Simulation summary

Calculations on Zr3TiNb2Ge4 [Amm2] with r2SCAN yield a longest distance from Zr to its first shell of neighbours of 2.863 Å.